Calculations on ordered BeTe0.6Se0.4 in I-4m2 with r2SCAN+rVV10 yield a max. Brillouin FOM (n⁷p²/ρv) of 209.2 10⁻⁹ m² s/kg, a pressure coefficient of the mean refractive index of 4.94 10⁻³ per GPa, a stress-optical constant C_max of 14.8 per TPa and a maximum acousto-optic figure of merit M2 for longitudinal waves of 3.56 10⁻¹⁵ s³/kg.
Calculations on Ba2SbCl in R-3m with r2SCAN+rVV10 yield a max. Brillouin FOM (n⁷p²/ρv) of 2423.1 10⁻⁹ m² s/kg, a pressure coefficient of the mean refractive index of 72.03 10⁻³ per GPa and a stress-optical constant C_max of 132.51 per TPa.